Simulation summary

Tl2PuSnTe4 (P2/m)
functional: r2SCAN+rVV10
DOS at E_F: 0.54 per eV per atom

AlGe₃Mo₁₂ (No. 47)
functional: r²SCAN
DOS at E_F: 0.48 per eV per atom

Sc4Co2Ga5 (P2/m)
functional: r²SCAN
DOS at E_F: 0.51 per eV per atom

NiSSe₂Y₄ (No. 10)
functional: r²SCAN
DOS at E_F: 0.45 per eV per atom

CoGeNb₂ (No. 11)
functional: r²SCAN
DOS at E_F: 0.65 per eV per atom

Ni₂RhY₆ (No. 71)
functional: r²SCAN
DOS at E_F: 0.79 per eV per atom

Ba2RhZnN (P4/mmm)
functional: r2SCAN+rVV10
DOS at E_F: 0.44 per eV per atom

Ir3InAl2 (P4/mmm)
functional: r²SCAN
DOS at E_F: 0.30 per eV per atom